Simulation summary

At the r2SCAN+rVV10 level, SnGeO4 (space group P2_1/c, #14) shows a unit-cell volume of 126.7 Å³ and a number of formula units Z of 2.